## CsLaFeTaO6 (F-43m)
GGA-PBE results
unit-cell volume: 542.4 Å³
number of formula units Z: 4